orthorhombic ordered BaSn0.5Ge0.5 in Amm2, orthorhombic, 119Sn Mössbauer effect | DFT-r2SCAN | Sn isomer shift δ (vs. CaSnO3 or SnO2) 1.99 mm/s | ΔEQ(Sn) 1.81 mm/s | Vzz(Sn) -20.1 ×10²¹ V/m² | tin electric field gradient (EFG) asymmetry parameter 0.73
hexagonal Cu1 Sn1 Y1 in P6_3mc, hexagonal, 119Sn Mössbauer effect | DFT-r2SCAN | Sn isomer shift δ (vs. CaSnO3 or SnO2) 1.66 mm/s | ΔEQ(Sn) -0.63 mm/s | Vzz(Sn) 7.59 ×10²¹ V/m² | tin electric field gradient (EFG) asymmetry parameter 0.00
tetragonal Ge3 Ir4 Sn1 Y2 in P-4m2, tetragonal, 119Sn Mössbauer effect | DFT-r2SCAN | Sn isomer shift δ (vs. CaSnO3 or SnO2) 1.43 mm/s | ΔEQ(Sn) 0.81 mm/s | Vzz(Sn) -9.78 ×10²¹ V/m² | tin electric field gradient (EFG) asymmetry parameter 0.00
LaPdSn in Pnma, 119Sn Mössbauer spectrum | DFT-r2SCAN | Sn isomer shift δ (vs. CaSnO3 or SnO2) 1.81 mm/s | ΔEQ(Sn) -0.73 mm/s | Vzz(Sn) 8.74 ×10²¹ V/m² | tin electric field gradient (EFG) asymmetry parameter 0.13
tetragonal Au3 Ba1 Sn1 in I4mm, tetragonal, 119Sn Mössbauer effect | DFT-r2SCAN | Sn isomer shift δ (vs. CaSnO3 or SnO2) 1.89 mm/s | ΔEQ(Sn) 0.10 mm/s | Vzz(Sn) -1.23 ×10²¹ V/m² | tin electric field gradient (EFG) asymmetry parameter 0.00
Tl3Cd2SnF9 in P-3m1, 119Sn Mössbauer spectrum | DFT-r2SCAN | Sn isomer shift δ (vs. CaSnO3 or SnO2) 4.36 mm/s | ΔEQ(Sn) 0.35 mm/s | Vzz(Sn) -4.19 ×10²¹ V/m² | tin electric field gradient (EFG) asymmetry parameter 0.00
triclinic C16H22Br6F2N2Sn in P-1, triclinic, 119Sn Mössbauer effect | r²SCAN+rVV10 | Sn isomer shift δ (vs. CaSnO3 or SnO2) 1.04 mm/s | ΔEQ(Sn) -0.23 mm/s | Vzz(Sn) 2.75 ×10²¹ V/m² | tin electric field gradient (EFG) asymmetry parameter 0.23
orthorhombic Sn1 Ti2 Y1 in Cmcm, orthorhombic, 119Sn Mössbauer effect | DFT-r2SCAN | Sn isomer shift δ (vs. CaSnO3 or SnO2) 1.75 mm/s | ΔEQ(Sn) -0.29 mm/s | Vzz(Sn) 3.46 ×10²¹ V/m² | tin electric field gradient (EFG) asymmetry parameter 0.07
tetragonal Cu4 Ga3 La2 Sn1 in P-4m2, tetragonal, 119Sn Mössbauer effect | DFT-r2SCAN | Sn isomer shift δ (vs. CaSnO3 or SnO2) 1.78 mm/s | ΔEQ(Sn) 1.31 mm/s | Vzz(Sn) -15.8 ×10²¹ V/m² | tin electric field gradient (EFG) asymmetry parameter 0.00
tetragonal La2 O1 Sc2 Sn2 in I4/mmm, tetragonal, 119Sn Mössbauer effect | DFT-r2SCAN | Sn isomer shift δ (vs. CaSnO3 or SnO2) 1.80 mm/s | ΔEQ(Sn) -0.07 mm/s | Vzz(Sn) 0.78 ×10²¹ V/m² | tin electric field gradient (EFG) asymmetry parameter 0.00
rhombohedral barium stannate (BaSnO3) in R-3, rhombohedral, 119Sn Mössbauer effect | DFT-r2SCAN | Sn isomer shift δ (vs. CaSnO3 or SnO2) 0.22 mm/s | ΔEQ(Sn) -0.05 mm/s | Vzz(Sn) 0.58 ×10²¹ V/m² | tin electric field gradient (EFG) asymmetry parameter 0.00
Ag2BeSnSe4 in I-4, 119Sn Mössbauer spectrum | r²SCAN+rVV10 | Sn isomer shift δ (vs. CaSnO3 or SnO2) 1.71 mm/s | ΔEQ(Sn) 0.08 mm/s | Vzz(Sn) -1.00 ×10²¹ V/m² | tin electric field gradient (EFG) asymmetry parameter 0.00